Calculated properties

We ran AM05 on Ni2PdMoGe2 (space group P4mm, no. 99) (uniaxial strain ε = -0.5% along [001]) and found that its density of electronic states g(E) within roughly 0.2 eV on either side of the Fermi level is 0.855 states/eV per atom.
When Mo2TiSi3Ge3 (space group C2, no. 5) is calculated with mBEEF, the density of electronic states g(E) within roughly 0.2 eV on either side of the Fermi level is 0.364 states/eV per atom.
When Al2Pt2LaB (space group P4/mmm, no. 123) is calculated with hybrid DFT (HSE06), the density of electronic states g(E) within roughly 0.2 eV on either side of the Fermi level is 0.445 states/eV per atom.
We ran hybrid DFT (HSE06) on ZnCu2Sc3 (space group P4/mmm, no. 123) (uniaxial strain ε = -0.5% along [110]) and found that its density of electronic states g(E) within roughly 0.2 eV on either side of the Fermi level is 0.501 states/eV per atom, its E(ε) − E(0) is 0.132 meV per atom and its uniaxial stress (+ tensile, − compressive) is -0.624 GPa.
When LiSe (space group Immm, no. 71) is calculated with mBEEF, the density of electronic states g(E) within roughly 0.2 eV on either side of the Fermi level is 0.256 states/eV per atom and the Fermi velocity averaged over the Fermi surface is 8.351 10⁵ m/s.
When Cu4CoNb (space group F-43m, no. 216) is calculated with r2SCAN+rVV10 (remark: doubtful: the average over energy may be far from the value at the Fermi level itself, and can even change the other way), the density of electronic states g(E) within roughly 0.2 eV on either side of the Fermi level is 0.374 states/eV per atom.
We ran MS-B86bl on W3Mo (space group Pm-3n) (remark: doubtful) and found that its density of electronic states g(E) within roughly 0.2 eV on either side of the Fermi level is 0.403 states/eV per atom.
We ran r2SCAN+D4 on ordered Sr1.5Ca0.5Zn (space group P4/mmm, no. 123) and found that its density of electronic states g(E) within roughly 0.2 eV on either side of the Fermi level is 0.822 states/eV per atom.